Calculated properties

We ran DFT (PBEsol) on Mg3GeSe4 (I-42m) and found that its cell volume V is 437.2 Å³ and its number of atoms in the cell is 16.